Calculated properties

Task: estimate the HSE result for B1 In3 P1 Sb3 in R3m, rhombohedral.
Answer: volume of the unit cell (hexagonal axes) 677.5 Å³ and number of formula units Z 3